DFT results

## monoclinic B1 Co1 F5 in #15
r2SCAN+U results
net magnetization: 0.00 μB per atom

## spinel CoFe2O4 in Fd-3m
r2SCAN meta-GGA results
net magnetization: 0.97 μB per atom
lab value: saturation moment per atom = 0.529 μB (inverse spinel, extrapolated to 0 K)